NpNbO4 in C2/c, No. 15
functional: r²SCAN
total spin moment per formula unit: 0.00 μB

Ti6CrOsRu4 in Immm, No. 71
functional: HSE06
remark: another spin order may be lower
net magnetic moment: 2.02 μB/formula unit

Sc2ZnC in P6_3/mmc, No. 194
functional: r²SCAN
net moment per formula unit: 0.00 μB

Pt3Au in R-3m, No. 166
functional: r²SCAN
total spin moment: 0.00 μB per formula unit

HfTaTi2O8 in Cmm2, No. 35
functional: HSE06
remark: another spin order may be lower
magnetic moment: 1.00 μB/formula unit

K2MnS2 in Ibam, No. 72
functional: r²SCAN+rVV10
magnetic moment per formula unit: 0.00 μB

Cu6AlGaPtO8 in F-43m, No. 216
functional: EV93
remark: another spin order may be lower
net moment: 6.00 μB per formula unit

CoNi3Pt2 in P3m1, No. 156
functional: r²SCAN
remark: another spin order may be lower
magnetic moment: 4.78 μB per formula unit

VHf2TaO8 in P2/m, No. 10
functional: PBE
remark: another spin order may be lower
magnetic moment: 1.93 μB per formula unit

NbMn2GaC2 in P6_3/mmc, No. 194
functional: r²SCAN
net magnetic moment per formula unit: 0.00 μB

Co5Au3 in Cmmm, No. 65
functional: r²SCAN
total magnetic moment per formula unit: 9.93 μB

Hf4Mn2In5 in Pbam
functional: r²SCAN
total magnetic moment per formula unit: 3.73 μB

MgMnCu2N in P4/mmm, No. 123
functional: PBEsol+SOC
magnetic moment per formula unit: 0.00 μB

HfZrSnO5 in R-3m, No. 166
functional: r²SCAN+rVV10
total spin moment: 0.00 μB/formula unit

Li7AgCo8C32O32 in R3m
functional: r²SCAN
total magnetic moment: 0.00 μB per formula unit

Fe2O3 in C2/c, No. 15
functional: PBE
net magnetic moment: 0.00 μB per formula unit

Mn2Ni6H in P4/mmm, No. 123
functional: r²SCAN
magnetic moment: 10.9 μB/formula unit

Cu3MgS8 in R-3, No. 148
functional: r²SCAN
magnetic moment: 0.00 μB per formula unit

Ti2Te3Se3O16 in R-3, No. 148
functional: HSE06
net magnetic moment per formula unit: 0.00 μB

BaPbBr3Cl in P2_1/m, No. 11
functional: r²SCAN
net moment: 0.00 μB/formula unit

CrSiO5 in Cmc2_1, No. 36
functional: r²SCAN+rVV10
magnetic moment per formula unit: 0.00 μB

Fe4CoNiPd2Al8 in P4/mmm, No. 123
functional: r²SCAN+rVV10
magnetic moment per formula unit: 2.32 μB

BaZn2P2 in P-3m1, No. 164
functional: r²SCAN
magnetic moment: 0.00 μB per formula unit

AgVNO5 in P2_1/m, No. 11
functional: r²SCAN+U+rVV10
magnetic moment per formula unit: 0.00 μB

Ba3Cr2ZrO9 in C2
functional: r²SCAN+U
net moment: 0.00 μB/formula unit

EuO(NO3) in Aem2, No. 39
functional: r²SCAN+rVV10
remark: the magnetic order is undecided
net moment: 6.0 μB per formula unit

BiOBr2 in C2/m, No. 12
functional: r²SCAN+D4
total magnetic moment: 0.00 μB per formula unit

Cu3Co3Te2O12 in I2_13, No. 199
functional: r²SCAN+U
net magnetic moment: 6.0 μB/formula unit

Ta2CTe2 in P-3m1
functional: vdW-DF-cx
magnetic moment: 0.00 μB per formula unit

NaGaH2 in P3121
functional: r²SCAN
magnetic moment per formula unit: 0.00 μB

Al2CrTeO8 in Cmmm, No. 65
functional: SOGGA11
remark: another spin order may be lower
total spin moment: 2.00 μB/formula unit

In2VO5 in Cmcm, No. 63
functional: HSE06
remark: other calculations of this phase find no net moment
magnetic moment: 1.00 μB/formula unit